At the r2SCAN with spin-orbit coupling level, chalcopyrite CuGaSe2 (space group I-42d) (temperature: 300, doping: 20) shows a peak power factor with electrons at 300 K for 10 fs of 1.1 μW/(cm K²), a peak power factor with electrons at 300 K for 10 fs along the best axis of 1.1 μW/(cm K²), a conductivity mass with 10²⁰ holes per cm³ at 300 K of 0.80 mₑ, a peak power factor with holes at 300 K for 10 fs of 10.5 μW/(cm K²) and a peak power factor with holes at 300 K for 10 fs along the best axis of 11.5 μW/(cm K²).